Computed values

crystal & symmetry & functional & result \\
\hline
Au1 Pd9 Zr2 & No. 123 & r2SCAN & Fermi-level density of states g(E$_F$) in the presence of SOC 0.30 per eV per atom \\
Ba1 Pt2 Sb1 & No. 166 & r²SCAN+rVV10 & Fermi-level density of states g(E$_F$) in the presence of SOC 0.42 per eV per atom \\
Al2 Ca1 Ir2 & No. 127 & r2SCAN & Fermi-level density of states g(E$_F$) in the presence of SOC 0.27 per eV per atom; atomisation energy per atom including spin-orbit effects 5.18 eV per atom \\
Ac2 Cs5 F12 & No. 12 & r2SCAN & Fermi-level density of states g(E$_F$) in the presence of SOC 0.60 per eV per atom \\
Al4 Hf1 Ni2 Sc1 & No. 38 & r2SCAN & Fermi-level density of states g(E$_F$) in the presence of SOC 0.24 per eV per atom; atomisation energy per atom including spin-orbit effects 4.86 eV per atom \\
IrAg2Zn5 & I4/mmm & r2SCAN & Fermi-level density of states g(E$_F$) in the presence of SOC 0.27 per eV per atom \\
Ba2SnSbS5 & Cmc21 & r²SCAN+rVV10 & Fermi-level density of states g(E$_F$) in the presence of SOC 0.20 per eV per atom \\